DFT results

[r2SCAN meta-GGA] InMoO4F in C2/m, No. 12, uniaxial [001] strain of +3%, laterally clamped: average nearest-neighbor distance ⟨dNN⟩ = 1.862 Å, d_min(F–first shell) = 2.111 Å, longest F bond length in the first coordination shell = 2.124 Å
[r2SCAN meta-GGA] AgSn in I4/m, (100) surface, 10.6 Å film: average nearest-neighbor distance ⟨dNN⟩ = 2.881 Å, film thickness t from the outermost nuclear positions = 9.273 Å, separation of the closest pair of atoms = 2.828 Å
[DFT (PBEsol)] Fe3Ir8(100) in C2/m, No. 12, film thickness 8.1 Å: average nearest-neighbor distance ⟨dNN⟩ = 2.558 Å, film thickness t from the outermost nuclear positions = 7.405 Å, separation of the closest pair of atoms = 2.525 Å
[HSE06 hybrid DFT] calcium zirconate (CaZrO3) in R-3c, No. 167, in the unit cell of SrZrO3: average nearest-neighbor distance ⟨dNN⟩ = 2.175 Å, ⟨d⟩ from the Ca site to its 3 NNs = 2.383 Å
[r2SCAN meta-GGA] Ag3CuAl3 in I4mm, (110) surface, 6.3 Å film: average nearest-neighbor distance ⟨dNN⟩ = 2.654 Å, film thickness t from the outermost nuclear positions = 4.545 Å, separation of the closest pair of atoms = 2.448 Å
[DFT (PBEsol)] TaFePt2 in I4/mmm, No. 139, 120° magnetic spiral: average nearest-neighbor distance ⟨dNN⟩ = 2.706 Å
[HSE06+D3] hexagonal gallium(II) sulfide, sheared by +4.5% between the [11-20] and [1-100] axes: average nearest-neighbor distance ⟨dNN⟩ = 2.313 Å, d_min(S–first shell) = 2.313 Å, longest S bond length in the first coordination shell = 2.343 Å
[r2SCAN meta-GGA] Hf4AlC2As in P-6m2, No. 187, in the unit cell of Hf4SnC2As: average nearest-neighbor distance ⟨dNN⟩ = 2.454 Å, ⟨d⟩ from the Al site to its 12 NNs = 3.205 Å
[r2SCAN meta-GGA] famatinite Cu3SbS4, (100) biaxial strain, ε∥ = +2.4%, ε⊥ = 0: average nearest-neighbor distance ⟨dNN⟩ = 2.344 Å, d_min(Sb–first shell) = 2.472 Å, longest Sb bond length in the first coordination shell = 2.472 Å
[DFT (PBEsol)] ZrCo2Al(110) in Fm-3m, No. 225, film thickness 4.2 Å: average nearest-neighbor distance ⟨dNN⟩ = 2.410 Å, film thickness t from the outermost nuclear positions = 2.357 Å, separation of the closest pair of atoms = 2.388 Å
[DFT (PBEsol)] AuGa2, (111) film, thickness ~10 Å, Zn replacing the outermost Ga atoms: average nearest-neighbor distance ⟨dNN⟩ = 2.575 Å, vertical distance between the top and bottom atoms = 7.831 Å, distance from a substituent to the closest unsubstituted atom of the slab = 2.541 Å
[r2SCAN meta-GGA] Mo in Im-3m, +1.6% biaxial strain in the (110) plane, other dimensions held: average nearest-neighbor distance ⟨dNN⟩ = 2.743 Å, d_min(Mo–first shell) = 2.743 Å, longest Mo bond length in the first coordination shell = 2.772 Å
[r2SCAN meta-GGA] Ba2MnZn2P2O2 in I4/mmm, No. 139, in the unit cell of Ba2MnZn2As2O2: average nearest-neighbor distance ⟨dNN⟩ = 2.441 Å, ⟨d⟩ from the P site to its 4 NNs = 2.517 Å
[r2SCAN meta-GGA] HfNb3Si2C6 in P3m1, No. 156, in the unit cell of HfTi3Si2C6: average nearest-neighbor distance ⟨dNN⟩ = 1.961 Å, ⟨d⟩ from the Nb site to its 4 NNs = 2.047 Å
[r2SCAN meta-GGA] Pb2Nb2O7 in C2/m, No. 12, in the unit cell of Sn2Nb2O7: average nearest-neighbor distance ⟨dNN⟩ = 1.942 Å, ⟨d⟩ from the Pb site to its 4 NNs = 2.369 Å
[r2SCAN meta-GGA] lead hafnate (PbHfO3) in Amm2, No. 38, in the unit cell of PbTiO3: average nearest-neighbor distance ⟨dNN⟩ = 2.047 Å, ⟨d⟩ from the Hf site to its 6 NNs = 2.001 Å
[HSE06 hybrid DFT] HfSiO4 in I41/amd, +1% uniaxial strain along [001], other dimensions held: average nearest-neighbor distance ⟨dNN⟩ = 1.707 Å, d_min(Hf–first shell) = 2.111 Å, longest Hf bond length in the first coordination shell = 2.266 Å
[HSE06 hybrid DFT] TiPd2O6 in P-31m, on the lattice of ZrPd2O6: average nearest-neighbor distance ⟨dNN⟩ = 2.017 Å, ⟨d⟩ from the Ti site to its 6 NNs = 2.047 Å
[HSE06 hybrid DFT] In2GaAlAs3P in Cm, No. 8, (001) biaxial strain, ε∥ = +2%, ε⊥ = 0: average nearest-neighbor distance ⟨dNN⟩ = 2.491 Å, d_min(In–first shell) = 2.587 Å, longest In bond length in the first coordination shell = 2.683 Å
[r2SCAN meta-GGA] BaY3Ru(001) in Pmma, No. 51, film thickness 13.3 Å: average nearest-neighbor distance ⟨dNN⟩ = 2.945 Å, film thickness t from the outermost nuclear positions = 11.93 Å, separation of the closest pair of atoms = 2.659 Å
[DFT (PBEsol)] AuGaSe2 in C2, No. 5, in the unit cell of AuInSe2: average nearest-neighbor distance ⟨dNN⟩ = 2.480 Å, ⟨d⟩ from the Ga site to its 4 NNs = 2.539 Å
[r2SCAN meta-GGA] zirconium monogermanide (ZrGe) in Cmcm, No. 63, in the unit cell of ZrSi: average nearest-neighbor distance ⟨dNN⟩ = 2.616 Å, ⟨d⟩ from the Ge site to its 9 NNs = 2.733 Å
[r²SCAN+D3(BJ)] W2ReS4Se2 in Cm, No. 8, sheet, 2 ML: average nearest-neighbor distance ⟨dNN⟩ = 2.418 Å, vertical distance between the top and bottom atoms = 9.565 Å, average interlayer spacing = 6.287 Å
[r²SCAN+rVV10] Ni2Se3 in R-3m, on the lattice of Pt2Se3: average nearest-neighbor distance ⟨dNN⟩ = 2.417 Å, ⟨d⟩ from the Ni site to its 6 NNs = 2.442 Å
[r2SCAN meta-GGA] Sr4N2Se in Cmcm, No. 63, in the unit cell of Ca4N2Se: average nearest-neighbor distance ⟨dNN⟩ = 2.491 Å, mean first-shell distance at the Sr site = 2.505 Å
[r2SCAN meta-GGA] Y3Rh2ZnAu2 in Ama2, No. 40, sheared by +4.5% between the [100] and [001] axes: average nearest-neighbor distance ⟨dNN⟩ = 2.722 Å, d_min(Au–first shell) = 2.751 Å, longest Au bond length in the first coordination shell = 3.266 Å
[r²SCAN+rVV10] PdSiS2Te in C2/m, No. 12, in the unit cell of PdGeS2Te: average nearest-neighbor distance ⟨dNN⟩ = 2.269 Å, ⟨d⟩ from the Si site to its 3 NNs = 2.170 Å
[r2SCAN meta-GGA] Ba3Sc2Bi4 in C2/m, No. 12, (100) biaxial strain, ε∥ = +1.5%, ε⊥ = 0: average nearest-neighbor distance ⟨dNN⟩ = 3.088 Å, d_min(Sc–first shell) = 2.817 Å, longest Sc bond length in the first coordination shell = 3.030 Å
[r2SCAN meta-GGA] CsMgAuSe2 in Cmme, No. 67, in the unit cell of CsMgAuTe2: average nearest-neighbor distance ⟨dNN⟩ = 2.813 Å, ⟨d⟩ from the Se site to its 3 NNs = 2.589 Å
[r2SCAN meta-GGA] CaMgGe in P-62m, No. 189, uniaxial [0001] strain of +2.4%, laterally clamped: average nearest-neighbor distance ⟨dNN⟩ = 2.900 Å, d_min(Mg–first shell) = 2.777 Å, longest Mg bond length in the first coordination shell = 3.537 Å
[HSE06 hybrid DFT] MgGeO3 in Pbca, -2.25% biaxial strain in the (001) plane, other dimensions held: average nearest-neighbor distance ⟨dNN⟩ = 1.775 Å, d_min(O–first shell) = 1.694 Å, longest O bond length in the first coordination shell = 1.794 Å
[r2SCAN meta-GGA] Ba2AuN2 in C2/c, (010) surface, 8.5 Å film: average nearest-neighbor distance ⟨dNN⟩ = 2.180 Å, film thickness t from the outermost nuclear positions = 7.267 Å, separation of the closest pair of atoms = 1.210 Å